Simulation summary

cubic Co2AgAl (Fm-3m) was studied in GGA-PBE (remark: another spin order may be lower), where its total magnetic moment equals 1.89 μB/formula unit.

monoclinic AlB2O4F (Cm) was studied in r²SCAN, where its total magnetic moment equals 0.00 μB/formula unit.

Within r²SCAN, hexagonal Ni6Sn2GeSi (P-6m2) is found to have a total magnetic moment of 0.00 μB/formula unit.

L10 MnPd (P4/mmm) was studied in rSCAN, where its total magnetic moment equals 0.00 μB/formula unit.

ZrTiMn2Cu8Ga4 (I4/mmm) was studied in OFR2 (remark: another spin order may be lower), where its total magnetic moment equals 8.15 μB/formula unit.

Within HSE, monoclinic MnPt2Ni8 (C2/m) (remark: another spin order may be lower) is found to have a total magnetic moment of 11.12 μB/formula unit.

Within rVV10, tetragonal LaCoGe3 (I4mm) is found to have a total magnetic moment of 0.00 μB/formula unit.

Within r²SCAN, monoclinic PbBrF (C2/m) is found to have a total magnetic moment of 0.00 μB/formula unit.

rhombohedral Bi2Nb3Te5 (R3m) was studied in r2SCAN+rVV10, where its total magnetic moment equals 0.00 μB/formula unit.

Within WC, TiIrCoAl (F-43m) (remark: other calculations of this phase find no net moment) is found to have a total magnetic moment of 0.99 μB/formula unit.

trigonal Mo3Ru3H5 (P3m1) was studied in r²SCAN, where its total magnetic moment equals 0.00 μB/formula unit.

Within r²SCAN, cubic IrSi (P213) is found to have a total magnetic moment of 0.00 μB/formula unit.

monoclinic PbSeO4 was studied in r²SCAN, where its total magnetic moment equals 0.00 μB/formula unit.

Ba5Sr2O5(O2)2 (I4/mmm) was studied in HSEsol, where its total magnetic moment equals 0.00 μB/formula unit.

LuMnSi (Pnma) was studied in r²SCAN, where its total magnetic moment equals 0.00 μB/formula unit.

tetragonal GeV2S5 (P-4m2) was studied in r2SCAN+rVV10, where its total magnetic moment equals 0.00 μB/formula unit.